Calculated properties

## film of orthorhombic Sr3As4(010) on orthorhombic V2MoO8(010)
r2SCAN+rVV10 results
ideal work of separation (W_sep): 1.48 J/m²
minimum distance across the interface d_min: 2.37 Å

## YSb3Se6 (space group P21/m)
r2SCAN results
optical dielectric constant calculated with r2SCAN: 14.60

## Ba3EuIr2O9 (space group C2/c)
r2SCAN results
modulus of the Eu atomic spin moment with SO coupling: 5.95 μ_B
modulus of the Ir atomic spin moment with SO coupling: 0.19 μ_B
total m_s (with SOC): 5.09 μB per formula unit

## Mo3U2Si4 (space group P21/c)
r2SCAN results
number of 6d electrons per uranium atom in filled states: 3.1
U 6d-band center vs. E_F (occupied states): -3.32 eV
number of 5f electrons per uranium atom in filled states: 2.9
U 5f-band center vs. E_F (occupied states): -0.78 eV
number of 4d electrons per molybdenum atom in filled states: 5.3
Mo 4d-band center vs. E_F (occupied states): -2.51 eV

## CsCl-type MgHo
r2SCAN results
density of electronic states at ε_F: 1.21 per eV per atom

## Sn2Cu2Ca (space group C2/m), uniaxially strained by -1.5% along [001], zero transverse strain
PBEsol results
min. optical phonon freq. at Γ (imag. as negative): 97.23 cm-1

## MnRb2O3 (space group Cmcm)
HSE06 results
highest Mn on-site moment magnitude within atom-centered spheres: 2.45 μ_B

## Zr5Mg (space group P4/mmm)
r2SCAN results
average volume of zirconium atoms by Bader partitioning: 25.6 Å^3

## PdRuZr2 (space group Fm-3m)
PBEsol results
E_f: -0.59 eV per atom

## RhIrV2 (space group Cmmm), (1,1) superlattice
MS1 results
calculated band gap: 0.00 eV

## (1 0 0)-oriented SnGeO4 surface (space group Cmmm), O termination above SnGeO2, from the bulk band edges
HSE06 results
E_vac − E_VBM: 9.60 eV

## In2BaS2Se2 (space group Cccm)
HSE06+BSE results
n at 589 nm including e–h interaction: 2.657

## Al2Sr3P4 (space group C2/c), lithium-for-strontium substitution, site 4e, (x, y, z) = (0, 0.1, 0.25), μ limit with the lowest defect E_form
r2SCAN with HSE06 band edges results
defect formation energy with E_F halfway between the VBM and CBM: 0.57 eV

## TiNbMoCu (space group Pmmm), 2 + 2 superlattice
r2SCAN results
mean separation ⟨d⟩ between niobium and its 14 closest neighbors: 2.922 Å

## Hg6SSeTe4 (space group P3m1)
Stillinger-Weber (force field) results
bulk modulus B_0: 47 GPa

## SnK2Se2 (space group P21/c)
r2SCAN+rVV10 results
shear modulus G: 7 GPa
tensile modulus: 19 GPa

## La2Rh4Ge3As (space group P-4m2)
r2SCAN results
As 4p PDOS at E_F (states/eV/As atom): 0.17

## Ir4Fe (space group R-3m)
PBEsol results
transverse wave speed c_T in a polycrystalline solid: 3.197 km/s
θ_D from the mean sound velocity: 442.8 K

## AuV2TaN (space group P4/mmm)
r2SCAN results
average volume of tantalum atoms by Bader partitioning: 13.5 Å^3
average volume of vanadium atoms by Bader partitioning: 10.4 Å^3
average volume of gold atoms by Bader partitioning: 24.1 Å^3
average volume of nitrogen atoms by Bader partitioning: 9.9 Å^3

## BeCdTe2 (space group Pna21), lithium-for-cadmium substitution
a hydrogen-like model (on r2SCAN+rVV10's band mass) results
remark: a hydrogen-like estimate
acceptor charge transition level referenced to the VBM: 0.08 eV
depth of the defect's deepest level from the nearer band edge: 0.08 eV

## Bi2Sb2SeTe5 (space group P2/m)
LDA results
remark: doubtful
extinction coefficient at 589 nm: 5.585

## AlHf3N (space group Cmcm)
Eliashberg theory (on r2SCAN's linear response, with PBEsol's spin-orbit correction) results
r2SCAN λ⟨ω²⟩ with spin-orbit correction where applied: 286 meV²
logarithmic moment ω_log of the Eliashberg spectral function at the r2SCAN level, after any spin-orbit correction: 18.4 meV

## Cu7BaK3S6 (space group C2/m)
HSE06 + SOC results
thermopower S (undoped, T = 600 K): -292 μV K⁻¹
thermopower S (undoped, T = 900 K): -214 μV K⁻¹

## F-43m InAs(110) on F-43m CdS(110)
HSE06 results
VBO (InAs − CdS): 1.40 eV

## In5Rh6La (space group Cmmm)
r2SCAN results
average QTAIM charge of La: 1.32 e
average QTAIM charge of Rh: -0.71 e
average QTAIM charge of In: 0.59 e

## (0 1 0)-oriented CsSO3F surface (space group P21/c), OF termination above Cs
r2SCAN results
occupied surface-state energy relative to the VBM: 0.26 eV
isotropic surface stress f (tensile positive): 0.3 N/m

## Au3AgPd4V4 (space group C2)
PET-OMat-S (machine-learned potential) results
volume: 15.2 A^3/atom

## MoWS3Se, freestanding sheet, uniaxially strained in-plane by +1%, normal to a shortest lattice vector
mTASK results
remark: doubtful
electron affinity: 4.02 eV

## Ag2CaGe2 (space group I4/mmm)
PET-MAD-S 1.6 (machine-learned potential) results
min. optical phonon freq. at Γ (imag. as negative): 64.13 cm-1

## SrYAu2Zn2 (space group P-3m1)
WC results
remark: doubtful: it includes the strain energy of another functional's geometry
E_f: -0.65 eV per atom

## BiSb31O48 (space group P1)
r2SCANh results
calculated band gap with SOC: 3.19 eV
crystal density: 5.77 g/cm^3
decomposition energy ΔE_d (compound minus competing phases): 9 meV per atom

## TiTa3Mn2 (space group P4/mmm)
r2SCAN results
DOS(E_F) (with SOC): 0.62 per eV per atom
cohesive energy including spin-orbit coupling: 5.67 eV per atom